{"formula": "LiLaBe2H8", "sg": "#147", "xc": "DFT-r2SCAN", "effective mass of electrons [m_0]": 1.60}
{"formula": "MgIn2Ga4", "sg": "#65", "xc": "DFT-r2SCAN", "EFG V_zz (Mg) [×10²¹ V/m²]": 0.34, "electric field gradient asymmetry η at the magnesium nucleus": 0.65, "unsigned quadrupole coupling constant (QCC) of Mg [MHz]": 1.61, "highest Mg NQR frequency [MHz]": 0.453, "EFG V_zz (In) [×10²¹ V/m²]": 3.32, "electric field gradient asymmetry η at the indium nucleus": 0.24}
{"formula": "Cd4GeSe6", "sg": "#9", "xc": "r²SCAN+rVV10", "modulus of rigidity [GPa]": 17.8, "elastic modulus [GPa]": 46.1, "Poisson's ratio σ": 0.30, "ρ [g/cm3]": 5.69, "bulk modulus [GPa]": 37.8, "A^U": 0.08, "experimental value": "density = 5.75 g/cm³ (monoclinic, calculated from X-ray cell)"}
{"formula": "Sc3Hf3NbN8", "sg": "#166", "xc": "DFT-r2SCAN", "unsigned quadrupole coupling constant (QCC) of Hf [MHz]": 294, "highest Hf NQR frequency [MHz]": 61.2, "EFG V_zz (Nb) [×10²¹ V/m²]": -0.04}
{"formula": "Cu2B2S2TeSe", "sg": "#5", "xc": "DFT-PBEsol", "formation energy from the elements [eV atom⁻¹]": -0.16}
{"formula": "SnTe3", "sg": "#123", "xc": "r²SCAN+rVV10", "K_0 [GPa]": 50}
{"formula": "low-temperature phase MnBi", "sg": "P63/mmc", "case": "(10-10) surface, ending in Bi over 2 Mn", "xc": "DFT-r2SCAN", "magnetic moment within the atomic spheres of the uppermost Mn atoms [μ_B]": 4.20}
{"formula": "Mn2AlO2F3", "sg": "#7", "xc": "r²SCAN+U", "remark": "the magnetic order is undecided", "maximum atomic magnetic moment μ_max [μ_B]": 4.24, "μ_0M [T]": 0.31, "magnetic energy difference ΔE = E_other − E_FM (lowest-energy other order) [meV per magnetic atom]": -21}
{"formula": "AcZnIO6", "sg": "#149", "xc": "DFT-r2SCAN", "calculated minimum direct band gap with spin-orbit coupling [eV]": 2.84}
{"formula": "InAl11O17", "sg": "#194", "xc": "DFT-r2SCAN", "elastic modulus c11 [GPa]": 344, "elastic modulus c12 [GPa]": 132, "elastic modulus c13 [GPa]": 73.9, "elastic modulus c33 [GPa]": 298, "elastic modulus c44 [GPa]": 54.5}
{"formula": "BaYMn2O5", "sg": "P4/mmm", "xc": "DFT-r2SCAN", "formation energy from the elements [eV atom⁻¹]": -2.82}
{"formula": "Ra2ScIrO6", "sg": "Fm-3m", "xc": "DFT-r2SCAN", "real part of the dielectric function at 633 nm": 6.1, "ε″(633 nm)": 2.7}
{"formula": "Li2CuPSe4", "sg": "I-4", "xc": "DFT-r2SCAN", "magnetic moment [Bohr magnetons per atom]": 0.00}
{"formula": "CaYCuTeSe2", "sg": "#63", "case": "F_Se", "xc": "r²SCAN+rVV10 with HSE06 band edges", "(+/0) charge transition level above the VBM [eV]": 1.42, "(+/0) charge transition level below the CBM [eV]": 0.05}
{"formula": "w-aluminum nitride", "case": "nearest-neighbor B_Al–Li_Al pair", "xc": "DFT-HSE06", "remark": "shallow levels aren't counted", "lowest stable charge state [e]": -2}
{"formula": "LaAgBr4", "sg": "#12", "xc": "r²SCAN+rVV10", "EFG V_zz (Ag) [×10²¹ V/m²]": 3.57, "electric field gradient asymmetry η at the silver nucleus": 0.71, "EFG V_zz (La) [×10²¹ V/m²]": -7.23, "electric field gradient asymmetry η at the lanthanum nucleus": 0.75, "unsigned quadrupole coupling constant (QCC) of La [MHz]": 36.0, "highest La NQR frequency [MHz]": 7.25}